- monoclinic Si in #12, (001) surface plane, 12.5 Å film, hydrogen-capped: rVV10 (remark: doubtful: it includes the strain energy of another functional's geometry) surface energy relative to the bulk and H2 molecules 0.226 J/m²